Compound; Space group; Method; Result
NaTiO(AsO4); P21/c, no. 14; r²SCAN; "rms displacement of Na along the a axis at 298 K 0.129 angstrom; RMS atomic displacement (Na, b axis, 298 K) 0.094 angstrom; rms displacement of Na along c at 298 K 0.177 angstrom; rms displacement of Ti along the a axis at 298 K 0.075 angstrom; RMS atomic displacement (Ti, b axis, 298 K) 0.072 angstrom; rms displacement of Ti along c at 298 K 0.065 angstrom"
rosiaite-type lead metaantimonate; -; r²SCAN; "rms displacement of Pb along c at 298 K 0.095 angstrom; rms vibrational amplitude of lead in a direction perpendicular to c at 298 K 0.103 angstrom; rms displacement of Sb along c at 298 K 0.082 angstrom; rms vibrational amplitude of antimony in a direction perpendicular to c at 298 K 0.061 angstrom; rms displacement of O along c at 298 K 0.097 angstrom; rms vibrational amplitude of oxygen in a direction perpendicular to c at 298 K 0.087 angstrom"
chromium(II) orthosilicate; Fddd, no. 70; r2SCAN+U; "rms displacement of O along the a axis at 298 K 0.075 angstrom; RMS atomic displacement (O, b axis, 298 K) 0.097 angstrom; rms displacement of O along c at 298 K 0.075 angstrom"
Gd3AlCrS7 (gadolinium aluminum chromium sulfide); P1, no. 1; r²SCAN; "rms displacement of Gd along the a axis at 298 K 0.096 angstrom; RMS atomic displacement (Gd, b axis, 298 K) 0.091 angstrom; rms displacement of Gd along c at 298 K 0.090 angstrom; rms displacement of Al along the a axis at 298 K 0.078 angstrom; RMS atomic displacement (Al, b axis, 298 K) 0.093 angstrom; rms displacement of Al along c at 298 K 0.093 angstrom"
SrLaON; R3m, no. 160; r²SCAN; "rms displacement of N along c at 298 K 0.089 angstrom; rms vibrational amplitude of nitrogen in a direction perpendicular to c at 298 K 0.088 angstrom"
double perovskite La2MgZrO6; -; r²SCAN; "rms displacement of Zr along the a axis at 298 K 0.061 angstrom; RMS atomic displacement (Zr, b axis, 298 K) 0.061 angstrom; rms displacement of Zr along c at 298 K 0.061 angstrom; rms displacement of O along the a axis at 298 K 0.083 angstrom; RMS atomic displacement (O, b axis, 298 K) 0.086 angstrom; rms displacement of O along c at 298 K 0.085 angstrom"
RbAuO (rubidium gold oxide); I4/mmm, no. 139; r²SCAN; "rms displacement of Rb along c at 298 K 0.133 angstrom; rms vibrational amplitude of rubidium in a direction perpendicular to c at 298 K 0.140 angstrom; rms displacement of Au along c at 298 K 0.130 angstrom; rms vibrational amplitude of gold in a direction perpendicular to c at 298 K 0.113 angstrom; rms displacement of O along c at 298 K 0.150 angstrom; rms vibrational amplitude of oxygen in a direction perpendicular to c at 298 K 0.120 angstrom"
NiGeSbO6; P-31c, no. 163; r2SCAN+U; "rms displacement of O along c at 298 K 0.081 angstrom; rms vibrational amplitude of oxygen in a direction perpendicular to c at 298 K 0.073 angstrom"
K3ScSb2O6; P-3m1, no. 164; r²SCAN; "rms displacement of K along c at 298 K 0.106 angstrom; rms vibrational amplitude of potassium in a direction perpendicular to c at 298 K 0.116 angstrom; rms displacement of Sc along c at 298 K 0.088 angstrom; rms vibrational amplitude of scandium in a direction perpendicular to c at 298 K 0.073 angstrom; rms displacement of Sb along c at 298 K 0.078 angstrom; rms vibrational amplitude of antimony in a direction perpendicular to c at 298 K 0.077 angstrom"
CaLa2HfO6 (calcium lanthanum hafnium oxide); P21/c, no. 14; r²SCAN; "rms displacement of Hf along the a axis at 298 K 0.061 angstrom; RMS atomic displacement (Hf, b axis, 298 K) 0.061 angstrom; rms displacement of Hf along c at 298 K 0.063 angstrom; rms displacement of O along the a axis at 298 K 0.092 angstrom; RMS atomic displacement (O, b axis, 298 K) 0.091 angstrom; rms displacement of O along c at 298 K 0.099 angstrom"
Sr3UZr2N6 (strontium uranium zirconium nitride); C2/m, no. 12; r²SCAN; "rms displacement of Zr along the a axis at 298 K 0.062 angstrom; RMS atomic displacement (Zr, b axis, 298 K) 0.061 angstrom; rms displacement of Zr along c at 298 K 0.065 angstrom; rms displacement of N along the a axis at 298 K 0.075 angstrom; RMS atomic displacement (N, b axis, 298 K) 0.075 angstrom; rms displacement of N along c at 298 K 0.071 angstrom"
Ni2ScTaO6 (nickel scandium tantalum oxide); R3, no. 146; r2SCAN+U; "rms displacement of Ni along c at 298 K 0.069 angstrom; rms vibrational amplitude of nickel in a direction perpendicular to c at 298 K 0.066 angstrom; rms displacement of Sc along c at 298 K 0.066 angstrom; rms vibrational amplitude of scandium in a direction perpendicular to c at 298 K 0.064 angstrom; rms displacement of Ta along c at 298 K 0.057 angstrom; rms vibrational amplitude of tantalum in a direction perpendicular to c at 298 K 0.056 angstrom"
Ti5B6 (titanium boride); Cmmm, no. 65; r²SCAN; "rms displacement of Ti along the a axis at 298 K 0.050 angstrom; RMS atomic displacement (Ti, b axis, 298 K) 0.048 angstrom; rms displacement of Ti along c at 298 K 0.049 angstrom; rms displacement of B along the a axis at 298 K 0.056 angstrom; RMS atomic displacement (B, b axis, 298 K) 0.062 angstrom; rms displacement of B along c at 298 K 0.062 angstrom"
PbICl; Pnma; r2SCAN+rVV10; "rms displacement of Cl along the a axis at 298 K 0.126 angstrom; RMS atomic displacement (Cl, b axis, 298 K) 0.129 angstrom; rms displacement of Cl along c at 298 K 0.131 angstrom"
Ba3HfF10 (barium hafnium fluoride); Cmcm, no. 63; r²SCAN; "rms displacement of Ba along the a axis at 298 K 0.094 angstrom; RMS atomic displacement (Ba, b axis, 298 K) 0.095 angstrom; rms displacement of Ba along c at 298 K 0.108 angstrom; rms displacement of Hf along the a axis at 298 K 0.077 angstrom; RMS atomic displacement (Hf, b axis, 298 K) 0.082 angstrom; rms displacement of Hf along c at 298 K 0.076 angstrom"
CsPr2Ag3Te5; Cmcm; r2SCAN+rVV10; "rms displacement of Pr along the a axis at 298 K 0.104 angstrom; RMS atomic displacement (Pr, b axis, 298 K) 0.118 angstrom; rms displacement of Pr along c at 298 K 0.104 angstrom; rms displacement of Te along the a axis at 298 K 0.110 angstrom; RMS atomic displacement (Te, b axis, 298 K) 0.112 angstrom; rms displacement of Te along c at 298 K 0.108 angstrom"
M-terbium tantalate; -; r²SCAN; "rms displacement of Tb along the a axis at 298 K 0.062 angstrom; RMS atomic displacement (Tb, b axis, 298 K) 0.062 angstrom; rms displacement of Tb along c at 298 K 0.064 angstrom; rms displacement of Ta along the a axis at 298 K 0.057 angstrom; RMS atomic displacement (Ta, b axis, 298 K) 0.062 angstrom; rms displacement of Ta along c at 298 K 0.053 angstrom"
ordered Mg0.5Zn0.5SiAs2; I-4, no. 82; r²SCAN; "rms displacement of As along c at 298 K 0.092 angstrom; rms vibrational amplitude of arsenic in a direction perpendicular to c at 298 K 0.088 angstrom"
cobalt tetrafluoroborate; C2/c, no. 15; r2SCAN+U+rVV10; "rms displacement of Co along the a axis at 298 K 0.129 angstrom; RMS atomic displacement (Co, b axis, 298 K) 0.143 angstrom; rms displacement of Co along c at 298 K 0.115 angstrom; rms displacement of B along the a axis at 298 K 0.131 angstrom; RMS atomic displacement (B, b axis, 298 K) 0.139 angstrom; rms displacement of B along c at 298 K 0.125 angstrom"
CsSeCN; Pnma; r2SCAN+rVV10; "rms displacement of N along the a axis at 298 K 0.195 angstrom; RMS atomic displacement (N, b axis, 298 K) 0.209 angstrom; rms displacement of N along c at 298 K 0.193 angstrom; rms displacement of Se along the a axis at 298 K 0.188 angstrom; RMS atomic displacement (Se, b axis, 298 K) 0.191 angstrom; rms displacement of Se along c at 298 K 0.191 angstrom"
lanthanum yttrium oxide; Ibca, no. 73; r²SCAN; "rms displacement of La along the a axis at 298 K 0.071 angstrom; RMS atomic displacement (La, b axis, 298 K) 0.070 angstrom; rms displacement of La along c at 298 K 0.073 angstrom; rms displacement of Y along the a axis at 298 K 0.068 angstrom; RMS atomic displacement (Y, b axis, 298 K) 0.068 angstrom; rms displacement of Y along c at 298 K 0.065 angstrom"
Pd5InP (palladium indium phosphide); P4/mmm, no. 123; r²SCAN; "rms displacement of Pd along c at 298 K 0.075 angstrom; rms vibrational amplitude of palladium in a direction perpendicular to c at 298 K 0.079 angstrom; rms displacement of In along c at 298 K 0.078 angstrom; rms vibrational amplitude of indium in a direction perpendicular to c at 298 K 0.079 angstrom; rms displacement of P along c at 298 K 0.077 angstrom; rms vibrational amplitude of phosphorus in a direction perpendicular to c at 298 K 0.071 angstrom"
Ba3Mg2Cu2P4 (barium magnesium copper phosphide); P-3m1, no. 164; r²SCAN; "rms displacement of Ba along c at 298 K 0.095 angstrom; rms vibrational amplitude of barium in a direction perpendicular to c at 298 K 0.094 angstrom; rms displacement of Mg along c at 298 K 0.090 angstrom; rms vibrational amplitude of magnesium in a direction perpendicular to c at 298 K 0.094 angstrom; rms displacement of Cu along c at 298 K 0.095 angstrom; rms vibrational amplitude of copper in a direction perpendicular to c at 298 K 0.112 angstrom"
ErFeO3 orthoferrite; -; r2SCAN+U; "rms displacement of O along the a axis at 298 K 0.072 angstrom; RMS atomic displacement (O, b axis, 298 K) 0.078 angstrom; rms displacement of O along c at 298 K 0.074 angstrom"